{"formula": "orthorhombic BiInSn2S5", "sg": "Cmc21, No. 36", "xc": "r2SCAN meta-GGA", "remark": "signs depend on the cell's orientation", "SHG coefficient d31 [pm/V]": 85.2, "SHG coefficient d33 [pm/V]": 81.8, "SHG coefficient d32 [pm/V]": -4.27}
{"formula": "monoclinic niobium trisulfide", "sg": "P21/m, No. 11", "xc": "r2SCAN+rVV10", "G-modulus [GPa]": 33.0, "tensile modulus [GPa]": 83.0, "ν": 0.26, "mass density [g/cm3]": 4.32, "hydrostatic bulk modulus [GPa]": 47.2, "universal anisotropy index (5G_V/GR + KV/KR − 6)": 4.3, "experiment": "NbS3 (distorted ZrSe3 type, P-1): density = 4.143 g/cm³"}
{"formula": "Gd3HfO", "sg": "P-4m2", "xc": "GGA-PBEsol", "total magnetic moment per atom [Bohr magnetons per atom]": 0.0}
{"formula": "rhombohedral Ca2Rh3Si", "sg": "R-3m, No. 166", "xc": "r2SCAN meta-GGA", "bulk modulus K [GPa]": 129}
{"formula": "MgCr3Pd12", "sg": "P4/mmm", "xc": "r2SCAN meta-GGA", "total magnetic moment per atom [Bohr magnetons per atom]": 0.0}
{"formula": "monoclinic K3FeO3", "sg": "C2/m, No. 12", "xc": "r2SCAN+U", "frequency of the highest phonon mode [cm-1]": 663, "highest LO phonon frequency at Γ [cm-1]": 662}
{"formula": "orthorhombic GaAl2N3", "sg": "Cmc21, No. 36", "xc": "r2SCAN meta-GGA", "bulk modulus K [GPa]": 206}
{"formula": "triclinic Li3Mn2(HP2O7)(P2O7)", "sg": "P1, No. 1", "xc": "r2SCAN+U shifted to the HSE06 gap", "static refractive index n(0)": 1.60, "high-frequency dielectric constant ε∞": 2.55, "n(589 nm)": 1.61, "Δn (long-wavelength limit)": 0.035, "birefringence (λ = 589 nm)": 0.037, "Abbe value": 71}